First-principles data

Ca4PbS5 (C2/m) by r2SCAN meta-GGA -> field gradient Vzz (Pb) -2.07 ×10²¹ V/m², field gradient's asymmetry (Pb) 0.38
Al2CuSi2O7F2 (Pnma, orthorhombic) by r2SCAN meta-GGA -> vibrational free energy (50 K) 91 meV/atom, vibrational free energy (100 K) 90 meV/atom, vibrational free energy (200 K) 86 meV/atom, vibrational free energy (298 K) 75 meV/atom, vibrational free energy (600 K) 11 meV/atom, vibrational free energy (1000 K) -125 meV/atom
Pu4SeS3 (Pm-3m, cubic), biaxial ε_∥ = +1.6%, (001) plane by PBEsol+SOC -> density of states within about 0.2 eV of the Fermi level 3.056 states/eV per atom, largest spin moment on one atom 4.816 μB, largest orbital moment on one atom, in size 2.229 μB
ScRbHBP2O9 (P-1, triclinic) by r2SCAN meta-GGA (remark: without LO-TO splitting) -> top optical phonon 3709 cm-1
CaBaF4 (Cmc21, orthorhombic) by DD-PBE0+SOC -> calculated smallest direct gap 11.54 eV
Bi2Ba5O2 (P4/mmm, tetragonal), holes by r2SCAN+SOC (remark: The undoped crystal's own electrons and holes change the coefficient by 10 μV/K or more up to 10¹⁸ per cm³ at 300 K, up to 10¹⁹ at 600 K and up to 10¹⁹ at 900 K, and the second set's often at heavier doping and lower temperature too. Those values hang on the gap, and on giving electrons and holes the same relaxation time. r2SCAN usually makes a gap too narrow. HSE06 gives these bands a gap of 0.16 eV) -> highest power factor over relaxation time (300 K) 2.3 ×10¹⁰ W/(m K² s), highest power factor over relaxation time (600 K) 7.8 ×10¹⁰ W/(m K² s), highest power factor over relaxation time (900 K) 14 ×10¹⁰ W/(m K² s)
IrTi3N (Imma, orthorhombic) by r2SCAN meta-GGA -> mean Bader basin volume (Ti) 9.5 Å³, mean Bader basin volume (Ir) 28.2 Å³, mean Bader basin volume (N) 11.2 Å³
YbI2 (P-3m1, trigonal), conduction electrons by HSE06+SOC -> Seebeck coefficient at 600 K (doping 1e+18 per cm³) -652 μV/K, Seebeck coefficient at 600 K (doping 1e+19 per cm³) -454 μV/K, Seebeck coefficient at 600 K (doping 1e+20 per cm³) -261 μV/K, Seebeck coefficient at 600 K (doping 1e+21 per cm³) -100 μV/K
MnAl(HPO4)2(OH)·6H2O (P-1) by HSE06 hybrid DFT -> sizes of the largest moments within atomic spheres (Mn) 4.26 μB
Ni7Nb6 (10-11) surface (R-3m, rhombohedral), 4.1 Å thick film by r2SCAN meta-GGA -> work function 4.12 eV
Mn2Li2As2H (I4/mmm, tetragonal) by r2SCAN meta-GGA -> net moment 0.00 μB/atom
GaNaSe2 (I-42d, tetragonal) by r2SCAN meta-GGA -> electronic permittivity by r2SCAN 4.98
Ga3Pd12W (P4/mmm, tetragonal) by r2SCAN meta-GGA -> states at Fermi level with spin-orbit coupling 0.49 per eV per atom
PdS2 (C2/m) by r2SCAN+rVV10 -> gap slope with pressure -133 meV/GPa, calculated gap slope with log volume 4.48 eV, calculated least direct gap slope with log volume 5.13 eV, hydrostatic bulk modulus 33.8 GPa
Mg2BaS3 (Immm, orthorhombic) by G₀W₀@r2SCAN -> calculated band gap by G0W0 3.75 eV
P63/mmc Co(0001) on P-4m2 InGaAs2(100) [zincblende (110)] by r2SCAN+rVV10 with HSE06 band edges (remark: this method failed a lab check: a barrier's change between two metals on one substrate) -> electron barrier -0.111 eV, hole barrier 0.670 eV